Within Boltzmann equation in PET-MAD, on a structure that the potential relaxed and DFT didn't, ordered Rb0.5Na0.5Br [R-3m] (temperature: 200) is found to have a mean lattice thermal conductivity at 200 K by the Boltzmann equation in a learned potential of 1.37 W/(m K), a lattice thermal conductivity in its best direction at 200 K by the Boltzmann equation in a learned potential of 1.88 W/(m K), a lattice thermal conductivity in its worst direction at 200 K by the Boltzmann equation in a learned potential of 1.11 W/(m K), a ratio of the best direction's lattice thermal conductivity to the worst's at 200 K by the Boltzmann equation in a learned potential of 1.69, a mean lattice thermal conductivity with one isotope of each element at 200 K by the Boltzmann equation in a learned potential of 1.37 W/(m K) and a mean width of the phonons, as a share of their frequency, at 200 K by the Boltzmann equation in a learned potential of 4.9 %.